orthorhombic Y2AuTe [No. 63] by the bands' velocities (r2SCAN, with PBEsol's spin-orbit correction) → r2SCAN plasma frequency 2.46 eV
LaThAs2 [R-3m], spin-orbit: if heavy by the bands' velocities (r2SCAN, with PBEsol's spin-orbit correction) → r2SCAN plasma frequency 4.21 eV